DFT results

1. CuNi2O4 (C2/c, No. 15): r2SCAN+U total spin moment 0.00 μB per formula unit
2. CoPt2Ni (I-4m2, No. 119): GGA-PBE (remark: another spin order may be lower) total spin moment 3.29 μB per formula unit
3. LiFeF6 (P42nm, No. 102): r2SCAN+U (remark: the magnetic order is undecided) total spin moment 3.00 μB per formula unit
4. MoPtSe4 (P2/m): GGA-PBEsol (remark: not the ground state) total spin moment 0.00 μB per formula unit
5. MgHf2Co2Ir2Al (P-4m2, No. 115): r²SCAN total spin moment 0.00 μB per formula unit
6. Zr4CrN5 (I4/m, No. 87): GGA-PBEsol (remark: another spin order may be lower) total spin moment 2.69 μB per formula unit
7. Lu3S4 (Cmmm, No. 65): r²SCAN total spin moment 0.00 μB per formula unit
8. Hg2WO4 (C2/c, No. 15): r2SCANh total spin moment 0.00 μB per formula unit
9. Rb2ZnTe3 (C2/m, No. 12): r2SCAN+rVV10 total spin moment 0.00 μB per formula unit
10. perovskite RbCoF3: r2SCANh (remark: in its own antiferromagnetic order) total spin moment 0.00 μB per formula unit
11. Be8PbGe7As4P12 (P1, No. 1): r2SCANh total spin moment 0.00 μB per formula unit
12. Ba7Ca2Mn3Cr2O20 (C2/m, No. 12): r2SCAN+U total spin moment 0.00 μB per formula unit
13. AgF (P63/mmc, No. 194): r²SCAN total spin moment 0.00 μB per formula unit
14. Ta2TiFe3Co3Si3 (Imm2, No. 44): TM (remark: another spin order may be lower) total spin moment 5.00 μB per formula unit
15. Li2Ge2Te3 (Cm, No. 8): r2SCANh total spin moment 0.00 μB per formula unit
16. HoCo3B2 (P6/mmm, No. 191): r²SCAN (remark: 4f moments left out) total spin moment 0.00 μB per formula unit